DFT results

PBEsol+DMFT run on Ta2NiS4 (P-3m1), sheet, 1L nanosheet finished: Sommerfeld coefficient = 21.133 mJ/(mol K²)
r2SCAN meta-GGA run on UNTe (P4/nmm) finished: ΔE_hull = 0.0 meV atom⁻¹, cohesive energy E_c = 5.62 eV per atom, DOS at the Fermi level = 0.55 per eV per atom, Sommerfeld constant without mass enhancement = 3.87 mJ/(mol K²), ρ_calc = 9.60 g/cm³, E_form (SOC) = -1.505 eV per atom [expt.: density 10.24 g/cm³ (PbFCl type, measured directly, not X-ray density, direct density measurement)]
r2SCAN+U run on CeOCl (P4/nmm) finished: constant-volume heat capacity (Cv, 50 K) = 17.1 J/(mol K), constant-volume heat capacity (Cv, 100 K) = 39.3 J/(mol K), constant-volume heat capacity (Cv, 200 K) = 59.1 J/(mol K), constant-volume heat capacity (Cv, 298 K) = 66.6 J/(mol K), constant-volume heat capacity (Cv, 600 K) = 72.6 J/(mol K), constant-volume heat capacity (Cv, 1000 K) = 74.1 J/(mol K)
r2SCAN+rVV10, harmonic, at constant volume run on Rb2PtTe2 (Immm) finished: r2SCAN harmonic phonon heat capacity at 298 K = 122.0 J/(mol K)
r2SCAN meta-GGA run on LiCu3MnTe4 (P-43m) finished: ΔE_hull = 58 meV atom⁻¹, cohesive energy E_c = 3.17 eV per atom, DOS at the Fermi level = 0.48 per eV per atom, Sommerfeld constant without mass enhancement = 10.17 mJ/(mol K²), ρ_calc = 5.68 g/cm³, E_form (SOC) = -0.327 eV per atom
PBEsol+DMFT run on RuPt2 (P-3m1) finished: Sommerfeld coefficient = 11.004 mJ/(mol K²)
PBEsol+DMFT run on Hf3Ru2Pd, (101) film, parent-cubic {310} orientation, thickness of about 12 Å, with replacement of the outermost ruthenium by osmium finished: Sommerfeld coefficient = 9.954 mJ/(mol K²)
r2SCAN meta-GGA run on amorphous Ca68Ti20Mg12 (remark: a learned potential made the glass; the alloy has partly unmixed) finished: DOS at the Fermi level = 1.2 per eV per atom, bare linear-in-T coefficient of the electronic specific heat = 3.2 ×10⁻⁴ k_B/K per atom
PBEsol+DMFT run on HfNbSe2Te2 (C2/m) finished: Sommerfeld coefficient = 8.688 mJ/(mol K²)
r2SCAN meta-GGA run on Sc2HgTl (Fm-3m) finished: ΔE_hull = 2 meV atom⁻¹, cohesive energy E_c = 3.07 eV per atom, DOS at the Fermi level = 0.53 per eV per atom, Sommerfeld constant without mass enhancement = 4.96 mJ/(mol K²), ρ_calc = 9.27 g/cm³, E_form (SOC) = -0.482 eV per atom
r2SCAN meta-GGA run on Zr5Fe4Ru (P4/mmm) finished: ΔE_hull = 94 meV atom⁻¹, cohesive energy E_c = 5.51 eV per atom, DOS at the Fermi level = 0.35 per eV per atom, Sommerfeld constant without mass enhancement = 8.2 mJ/(mol K²), ρ_calc = 7.90 g/cm³
r2SCAN meta-GGA run on Ni8Ir2Ge (C2/m) finished: ΔE_hull = 40 meV atom⁻¹, cohesive energy E_c = 5.09 eV per atom, DOS at the Fermi level = 1.09 per eV per atom, Sommerfeld constant without mass enhancement = 28.4 mJ/(mol K²), ρ_calc = 12.19 g/cm³, E_form (SOC) = -0.063 eV per atom
r2SCAN meta-GGA run on CeCo2Ge2 (I4/mmm) finished: ΔE_hull = 0.0 meV atom⁻¹, cohesive energy E_c = 4.78 eV per atom, DOS at the Fermi level = 0.78 per eV per atom, Sommerfeld constant without mass enhancement = 9.25 mJ/(mol K²), ρ_calc = 8.10 g/cm³
r2SCAN meta-GGA run on Sc2Pd4ZnSn (R-3m) finished: ΔE_hull = 6 meV atom⁻¹, cohesive energy E_c = 4.49 eV per atom, DOS at the Fermi level = 0.34 per eV per atom, Sommerfeld constant without mass enhancement = 6.40 mJ/(mol K²), ρ_calc = 8.73 g/cm³, E_form (SOC) = -0.841 eV per atom
r2SCAN+U run on Fe3TiO6 (P1) finished: constant-volume heat capacity (Cv, 50 K) = 18 J/(mol K), constant-volume heat capacity (Cv, 100 K) = 67 J/(mol K), constant-volume heat capacity (Cv, 200 K) = 150 J/(mol K), constant-volume heat capacity (Cv, 298 K) = 192 J/(mol K), constant-volume heat capacity (Cv, 600 K) = 232 J/(mol K), constant-volume heat capacity (Cv, 1000 K) = 243 J/(mol K)
PBEsol+DMFT run on RhCoCuAl3 (010) surface (Amm2), thickness t = 4.1 Å finished: Sommerfeld coefficient = 11.328 mJ/(mol K²)
r2SCAN meta-GGA run on Ag2RhIn (P4/mmm) finished: ΔE_hull = 108 meV atom⁻¹, cohesive energy E_c = 3.54 eV per atom, DOS at the Fermi level = 0.22 per eV per atom, Sommerfeld constant without mass enhancement = 2.12 mJ/(mol K²), ρ_calc = 10.65 g/cm³
r2SCAN meta-GGA run on U4C2N (R-3m) finished: ΔE_hull = 11 meV atom⁻¹, cohesive energy E_c = 6.59 eV per atom, DOS at the Fermi level = 1.11 per eV per atom, Sommerfeld constant without mass enhancement = 18.20 mJ/(mol K²), ρ_calc = 15 g/cm³, E_form (SOC) = -0.645 eV per atom
r2SCAN meta-GGA run on MgPdAl (Pbcm) finished: ΔE_hull = 40 meV atom⁻¹, cohesive energy E_c = 3.76 eV per atom, DOS at the Fermi level = 0.25 per eV per atom, Sommerfeld constant without mass enhancement = 1.80 mJ/(mol K²), ρ_calc = 5.10 g/cm³
DFT (PBEsol) run on B2 ScAg finished: α_V/3 (300 K) = 13.88 ppm/K, mean Gruneisen parameter ⟨γ⟩ (300 K) = 1.806, isobaric heat capacity at 300 K = 50.48 J/(mol K), S_298.15 = 83.22 J/(mol K)
PBEsol+DMFT run on Sc2NbB6 (P6/mmm), sheared by +5.4% between the [11-20] and [1-100] axes finished: Sommerfeld coefficient = 4.221 mJ/(mol K²)
r2SCAN meta-GGA run on Ti2ZnC (P63/mmc) finished: ΔE_hull = 62 meV atom⁻¹, cohesive energy E_c = 5.23 eV per atom, DOS at the Fermi level = 0.51 per eV per atom, Sommerfeld constant without mass enhancement = 4.84 mJ/(mol K²), ρ_calc = 5.25 g/cm³
r2SCAN meta-GGA run on BaAu2In5 (C2/m) finished: ΔE_hull = 31 meV atom⁻¹, cohesive energy E_c = 3.08 eV per atom, DOS at the Fermi level = 0.34 per eV per atom, Sommerfeld constant without mass enhancement = 6.40 mJ/(mol K²), ρ_calc = 8.94 g/cm³, E_form (SOC) = -0.480 eV per atom
r2SCAN, harmonic run on Ba3MoN4 (Pbca) finished: r2SCAN ratio of the top to the bottom of the first phonon gap (1 if gapless) = 1.4, E_ZPE (r2SCAN) = 52.1 meV atom⁻¹, r2SCAN phonon entropy S_ph(298 K) = 232.8 J/(mol K)
DFT (PBEsol) run on V2Al (I4/mmm) finished: lowest zone-centre optic mode frequency (negative when imaginary) = 271.8 cm⁻¹, α_V/3 (300 K) = 6.747 ppm/K, mean Gruneisen parameter ⟨γ⟩ (300 K) = 1.177, isobaric heat capacity at 300 K = 68.85 J/(mol K), S_298.15 = 72.87 J/(mol K)
r2SCAN meta-GGA run on Y3In4 (R-3) finished: ΔE_hull = 37 meV atom⁻¹, cohesive energy E_c = 3.72 eV per atom, DOS at the Fermi level = 0.67 per eV per atom, Sommerfeld constant without mass enhancement = 10.99 mJ/(mol K²), ρ_calc = 6.58 g/cm³
r2SCAN+rVV10 run on Rb2CuAuBr6 (I4/mmm) finished: vibrational entropy S_vib at T = 50 K = 136 J/(mol K), vibrational entropy S_vib at T = 100 K = 267 J/(mol K), vibrational entropy S_vib at T = 200 K = 424 J/(mol K), vibrational entropy S_vib at T = 298 K = 520 J/(mol K), vibrational entropy S_vib at T = 600 K = 693 J/(mol K), vibrational entropy S_vib at T = 1000 K = 820 J/(mol K)
PBEsol+DMFT run on PtCo2Ge4 (R-3m) finished: Sommerfeld coefficient = 9.128 mJ/(mol K²)
a learned potential, harmonic, at constant volume, without any electrons' part, on a structure that the potential relaxed and DFT didn't run on NaPd3Hg4Tl (P6/mmm), element: Na finished: harmonic heat capacity at 298 K by a learned potential = 219.6 J/(mol K)
r2SCAN meta-GGA run on BaCaLa2Ni (P4/mmm) finished: ΔE_hull = 90 meV atom⁻¹, cohesive energy E_c = 3.36 eV per atom, DOS at the Fermi level = 0.81 per eV per atom, Sommerfeld constant without mass enhancement = 9.60 mJ/(mol K²), ρ_calc = 4.55 g/cm³
r2SCAN meta-GGA run on Ni14IrPt (Amm2) finished: ΔE_hull = 43 meV atom⁻¹, cohesive energy E_c = 4.85 eV per atom, DOS at the Fermi level = 1.05 per eV per atom, Sommerfeld constant without mass enhancement = 39.5 mJ/(mol K²), ρ_calc = 11.15 g/cm³, E_form (SOC) = 0.016 eV per atom
r2SCAN meta-GGA run on Hf2Co2Ag (P4/mbm) finished: ΔE_hull = 159 meV atom⁻¹, cohesive energy E_c = 5.18 eV per atom, DOS at the Fermi level = 0.67 per eV per atom, Sommerfeld constant without mass enhancement = 7.90 mJ/(mol K²), ρ_calc = 11.93 g/cm³, E_form (SOC) = -0.178 eV per atom